First-principles data

rev-vdW-DF2 predicts that ScBi₃S₃Te₃ in No. 6 (remark: doubtful) has a conduction-band effective mass of 0.33 m_e.
r²SCAN+U predicts that CdNiSnO4 in Imma has a conduction-band effective mass of 0.26 m_e.
r²SCAN predicts that PbBi₂SnO₆ in No. 146 has a conduction-band effective mass of 1.50 m_e.
r²SCAN gives Al₂Ga₃P₄As in No. 160 a conduction-band effective mass of 0.36 m_e.
HSE gives YbNaCs₂Cl₆ in No. 225 (+1.2% biaxial strain in the (001) plane) a conduction-band effective mass of 0.38 m_e.
r²SCAN+U predicts that TaURb₂O₆ in No. 225 has a conduction-band effective mass of 2.30 m_e.
DFT-LDA gives CoCaLiH₆ in No. 216 a conduction-band effective mass of 0.63 m_e.
GGA-PBEsol predicts that NbTaCaO₆ in No. 8 has a conduction-band effective mass of 1.42 m_e.
GGA-PBEsol predicts that AuLaO₂ in No. 58 (+1.5% biaxial strain in the (010) plane) has a conduction-band effective mass of 0.41 m_e.
r²SCAN gives NbCa₅N₅ in No. 8 a conduction-band effective mass of 0.73 m_e.
r²SCAN gives GaIn₃P₃Sb in No. 25 (remark: doubtful: the gap is so narrow that the bands may be inverted) a conduction-band effective mass of 0.05 m_e.
r²SCAN predicts that RbMgGaF6 in Imma has a conduction-band effective mass of 0.56 m_e.
r²SCAN predicts that TiAcCsO₄ in No. 11 has a conduction-band effective mass of 0.60 m_e.
r²SCAN+U predicts that Ti₄O₇ (tetratitanium heptoxide) in No. 12 has a conduction-band effective mass of 3.30 m_e.
r²SCAN predicts that HfGa₂BaO₆ in No. 148 has a conduction-band effective mass of 0.43 m_e.
r²SCAN+U+rVV10 gives KMnBrCl2 in P4/mmm a conduction-band effective mass of 0.73 m_e.
r²SCAN gives Zn₂PN₃ in No. 36 (+2.4% uniaxial strain along [100]) a conduction-band effective mass of 0.33 m_e.
r²SCAN+D3(BJ) predicts that HgMgS₂ in No. 166 (remark: doubtful) has a conduction-band effective mass of 0.41 m_e.
r²SCAN predicts that HfLa₂O₅ in No. 62 has a conduction-band effective mass of 2.10 m_e.
MS0 predicts that CsRbCa2P2 in P4mm has a conduction-band effective mass of 0.31 m_e.
GGA-PBEsol predicts that 2H-silver aluminate (+4.5% shear strain between [0001] and [11-20]) has a conduction-band effective mass of 0.49 m_e.
r²SCAN+rVV10 predicts that MgAgNa₂Br₅ in No. 36 has a conduction-band effective mass of 0.33 m_e.
r²SCAN predicts that NaRuP₂O₈ in No. 148 has a conduction-band effective mass of 3.70 m_e.
r²SCAN predicts that SrNa₂F₄ in No. 141 has a conduction-band effective mass of 0.57 m_e.
r²SCAN+rVV10 predicts that TiY₂Na₃Te₆ in No. 12 has a conduction-band effective mass of 1.70 m_e.
r²SCAN+rVV10 gives In₂Te₃ (indium(III) telluride) in No. 109 a conduction-band effective mass of 0.44 m_e. Experiment gives In2Te3 (α, cubic, F-43m) an electron mass of 0.7 m_e.
r²SCAN predicts that ScAuS₂ in No. 13 has a conduction-band effective mass of 0.55 m_e.
r²SCAN+rVV10 predicts that C₈H₁₈N₄O₄ in No. 14 has a conduction-band effective mass of 4.60 m_e.
HSE06+D3 predicts that beta-acetonitrile (C2H3N) in Cmc21 (at 6 GPa) has a conduction-band effective mass of 0.86 m_e.
r²SCAN+rVV10 gives VHgO₃ in No. 2 a conduction-band effective mass of 1.90 m_e.
r²SCAN+rVV10 predicts that Dy₂SmRb₃Se₆ in No. 12 has a conduction-band effective mass of 0.52 m_e.
r²SCAN predicts that HgNaSbO₄ in No. 82 has a conduction-band effective mass of 0.40 m_e.